First-principles data

La4Bi2S9 (Pnma), Bi on S's site, site 4c at 0.44 0.25 0.21, in the growth that favours it most by r2SCAN+rVV10 with HSE06 band edges (remark: further charges may be stable) => defect formation enthalpy with the Fermi energy at midgap 1.84 eV
VNi9Ga2 (P4/mmm) by DFT-r2SCAN => mean atomic volume 11.0 Å³ per atom
monoclinic Na2RaAs4 (C2/c) by r2SCAN+rVV10 => average partial charge on sodium by Bader partitioning 0.83 e, average partial charge on radium by Bader partitioning 1.36 e, average partial charge on arsenic by Bader partitioning -0.76 e
tetragonal SrMgPd2Ga (I-4m2) by DFT-PBEsol (remark: without LO-TO splitting) => ω_max(Γ) 267 cm-1
orthorhombic ZnInAlO4 (Cmcm), Al 2p3/2 core-level photoemission by DFT-HSE06 => electron binding energy with the valence band edge Ev taken as zero 70.94 eV
hexagonal LaHSe (P-6m2) by r2SCANh => computed electronic band gap 2.86 eV
hexagonal BaEu6H2Si3B6O26 (P6mm) by DFT-r2SCAN => E_hull 0.0 meV/atom, energy of cohesion 6.22 eV/atom, ρ_calc 5.61 g cm⁻³
orthorhombic Ga(NH3)F3 (Aem2) by r2SCAN+rVV10 => effective mass of electrons 0.53 m0
film of Gd3Si5 on 6H-SiC (000-1) by DFT-r2SCAN => interface energy 1.94 J/m2
Hg2BeTe3 (Cmc21) by DFT-r2SCAN => compression modulus 45 GPa
tetragonal FeIr2Al4 (P4_2/mmc) by SCAN (remark: doubtful: it includes the strain energy of another functional's geometry) => E − E(I4/mmm ordering) 5.182 meV/atom
tetragonal LaIrC (P4_2/mmc) by DFT-r2SCAN => real permittivity ε′ at 633 nm -0.85, absorptive part ε2 of the complex permittivity for 633 nm light 12
monoclinic Bi2PdAuO6 (P2_1/c) by DFT-HSE06 => computed electronic band gap 1.36 eV
cubic Ni2GaO4 (Fd-3m) by r2SCAN+U => unscreened Drude plasma energy 1.92 eV, position of the lowest plasmon resonance 1.25 eV, spectral width of the transmission window above the plasmon 0.00 eV, average imaginary part of the interband relative permittivity (800–2500 nm) 6.6
tetragonal Sr2Sc2Sn2O (I4/mmm) by DFT-HSE06 => formation energy from the elements -1.46 eV/atom
monoclinic ordered Zr0.5Ti0.5O2 (P2/c), at 300 kelvin by DFT-r2SCAN => frequency at 50% cumulative lattice thermal conductivity for 100 nm grains 128 cm-1, frequency at 90% cumulative lattice thermal conductivity for 100 nm grains 373 cm-1
hexagonal BaCdOS (P6_3mc) by PBEsol+U => lowest zone-center optical phonon frequency (negative if imaginary) 46.69 cm-1, mean electronic dielectric constant ε∞ 5.169, zero-frequency electronic refractive index (directional average) 2.273, extraordinary minus ordinary refractive index -0.216
NiPtGeO6 (P-31c) by r2SCAN+U => compression modulus 165 GPa
monoclinic Cs2UO2F4 (C2/m) by DFT-r2SCAN => effective mass of holes in the [101] direction 8.5 m0, b-axis hole mass mh,b 28 m0
Na2H6GeO6 (R-3) by SevenNet-l3i5 (machine-learned potential) (remark: doubtful: it relaxed to a cell whose proportions differ from the given one's by over 8%) => lowest zone-center optical phonon frequency (negative if imaginary) 125.8 cm-1
MgScInSe3 (Cmcm) by DFT-HSE06 => computed electronic band gap 1.89 eV
Cr2B (I4/mcm), +1% uniaxial strain along [001] by PBEsol+DMFT => largest long-lived d-shell local moment in the paramagnetic state 0.211 μB, max. instantaneous d moment 1.914 μB, quasiparticle mass enhancement 1.249
tetragonal Hf2Al (I4/mcm), using the Hf2Si cell parameters by DFT-HSE06 => lowest zone-center optical phonon frequency (negative if imaginary) 93.85 cm-1
fcc Cu (100) grown on orthorhombic PdS2 (001) by r2SCAN+rVV10 (remark: this method failed a lab check: work of separation) => work of separation 1.30 J/m2
hexagonal Ca3PdIn3Ge2 (P-62m) by DFT-r2SCAN => ρλ along the worst axis 34.2 ×10⁻¹⁶ Ω m²
tetragonal Si2BP (I-42d), hole carriers by HSE06+SOC => thermopower S with 1e+18 carriers/cm³ at 900 K 565 μV K⁻¹, thermopower S with 1e+19 carriers/cm³ at 900 K 467 μV K⁻¹, thermopower S with 1e+20 carriers/cm³ at 900 K 276 μV K⁻¹, thermopower S with 1e+21 carriers/cm³ at 900 K 116 μV K⁻¹
LiMg2CoFeS5 (C2) by DFT-r2SCAN => mean atomic volume 20.6 Å³ per atom
KSb0.75Ta0.25O3/YScO3 heterostructure grown on YScO3(001) by a dielectric-dependent hybrid+SOC (remark: this method failed a lab check: barrier for electrons) => CBO (YScO3 − KSb0.75Ta0.25O3) 4.044 eV
trigonal Cm2SnI2 (P-3m1) by DFT-HSE06 => computed direct gap Eg^dir 0.31 eV, computed Eg (with SOC) 0.26 eV
triclinic Ga3Sb3Te4Se2 (P-1) by SOGGA => lowest zone-center optical phonon frequency (negative if imaginary) 32.88 cm-1
monoclinic La2C2Se (C2/c) by DFT-r2SCAN => ħω_p 1.85 eV, root mean square (RMS) electron velocity on the Fermi surface 3.30 ×10⁵ m/s, interconnect figure of merit ρλ 51.7 ×10⁻¹⁶ Ω m², lowest plasma frequency ωp 0.85 eV, ħω_p (max) 2.53 eV, resistivity–mean free path product along the best axis 31.3 ×10⁻¹⁶ Ω m²
orthorhombic MgAlVO4 (Cmcm) by DFT-r2SCAN => ρ_calc 3.75 g cm⁻³, energy relative to competing phases 148 meV/atom, energy of cohesion 5.91 eV/atom